First-principles data

When Ti<sub>4</sub>AuAlC<sub>2</sub> (space group P-6m2) is calculated with r2SCAN meta-GGA, the net spin moment (with spin-orbit coupling) is 0.39 μB per formula unit.

We ran r2SCAN meta-GGA on NiHfON (space group P21/m) and found that its resistivity times mean free path along worst axis is 218 ×10⁻¹⁶ Ω m².

When silver niobate (AgNbO<sub>3</sub>) (space group R3c) is calculated with HSE06 hybrid DFT, the net moment is 0.00 μB per atom.

When RuAl(110) deposited on Y-terminated YB<sub>2</sub>(11−21) (aluminium diboride type) is calculated with r²SCAN+rVV10, the work of separation is 2.48 J/m², the work of adhesion (at most twice the metal's surface energy) is 2.48 J/m², the contact angle is 95 degrees and the spacing is 1.99 Å.

We ran r2SCAN meta-GGA on Ba<sub>2</sub>CaIn<sub>3</sub>Sn<sub>4</sub> (space group P-4m2) and found that its electrons per atom (filled shells, Sn 5s) is 1.5, its band centre from the Fermi level (filled shells, Sn 5s) is -7.09 eV, its electrons per atom (filled shells, Sn 5p) is 3.0 and its band centre from the Fermi level (filled shells, Sn 5p) is -2.42 eV.

When SrCu2O4 (space group Fmmm) is calculated with r²SCAN+U, the density is 4.76 g/cm³ and the energy above competing phases is 20 meV/atom.

When Y<sub>2</sub>AgZn<sub>5</sub> (space group Cmcm) is calculated with r2SCAN meta-GGA, the width of hyperbolic range is 0.00 eV and the mean interband ε2 from 800 to 2500 nm is 55.

When CsHoCdTe<sub>3</sub> (space group Cmcm) is calculated with r²SCAN+rVV10, the electron mass (along a) is 0.22 m_e, the electron mass (along c) is 1.2 m_e and the electron mass (along b) is 3.0 m_e.

When a neutral Ge vacancy (site 7 of 7) in Sn5Ge7 (space group P3m1) (36-atom cell, Sn-rich) is calculated with MACE-MPA-0 (machine-learned potential), the defect formation energy is 1.37 eV.

We ran vdW-DF3-opt1 on LaY<sub>2</sub>In<sub>3</sub> (space group P4/mmm) and found that its lowest optical phonon at the zone centre (negative if imaginary) is 67.42 cm⁻¹.

We ran r²SCAN+rVV10 on P4/mmm NbIr(101) on top of Fm-3m Al(111), lattice match 4 and found that its work of separation is 3.66 J/m², its shortest distance across is 2.41 Å and its contact potential is 0.260 eV.

We ran r²SCAN+SOC on a Se-on-Sb substitution (next to 1 Ga and 3 In) in In<sub>2</sub>Ga<sub>4</sub>AlSb<sub>7</sub> (space group Imm2) (sublattice concentration 1/14) and found that its calculated gap between filled and empty levels is 0.000 eV.